W2Fe3P (space group P63/mmc) by DFT (r2SCAN) → largest site-resolved magnetic moment 2.49 μ_B, magnetisation μ_0M 0.00 T, absolute DOS spin polarization at E_F 0.00 %, energy by which FM order is favored over the best competing order -30 meV per magnetic atom
La11Ni4Ge6 (space group C2/m) by DFT (r2SCAN) → g(E_F) 0.52 per eV per atom
ZnNiPt2O6 (space group Cmmm) by r²SCAN+U → vibrational free energy at 50 K 75 meV/atom, vibrational free energy at 100 K 74 meV/atom, vibrational free energy at 200 K 66 meV/atom, vibrational free energy at 298 K 51 meV/atom, vibrational free energy at 600 K -27 meV/atom, vibrational free energy at 1000 K -185 meV/atom
Sr2SmSbO6 (space group P21/c), antisite strontium on the samarium sublattice by r²SCAN with HSE06 band edges (remark: 4f levels left out) → transition level ε(0/-1) measured from the VBM 1.14 eV, transition level ε(0/-1) measured down from the CBM 4.49 eV
kawazulite (Bi2Te2Se), nitrogen incorporated on the tellurium sublattice by r²SCAN+rVV10 with HSE06 band edges → transition level ε(0/-1) measured from the VBM 0.00 eV, transition level ε(0/-1) measured down from the CBM 0.70 eV
GaN(110) (F-43m)/SiC2N4(110) (Pn-3m) junction by r²SCAN+rVV10 → work of separation W_sep 0.29 J/m2, closest atomic contact across the interface 2.02 angstrom, interface dipole barrier -0.31 eV
CuMg2InS4 (space group I-42m) by TASK → calculated difference between the minimum direct gap and the fundamental gap with the TASK functional 0.00 eV
Mn2Pd3Au4 (space group C2/m) by DFT (r2SCAN) → E_form -0.32 eV atom⁻¹
V3Ir4Al8 (space group Pm-3m), recoil-free γ-ray resonance absorption by iridium-193 by DFT (r2SCAN) → average isomer shift relative to Ir metal 0.52 mm/s
V2WSi2 (space group P4/mbm) by DFT (r2SCAN) → principal EFG component V_zz at the V site -1.13 ×10²¹ V/m², V-site field-gradient asymmetry parameter 0.36, modulus of the vanadium nuclear quadrupole coupling e²Qq/h 1.42 MHz, highest NQR transition frequency for V 0.300 MHz, principal EFG component V_zz at the W site 8.68 ×10²¹ V/m², W-site field-gradient asymmetry parameter 0.00
InBi (space group P63mc) by r²SCAN+D3(BJ) → E_form -0.04 eV atom⁻¹
orthorhombic LaTiO3 (space group Pnma) by r²SCAN+U → d_NN(Ti–O) 2.01 angstrom, d_NN(La–O) 2.40 angstrom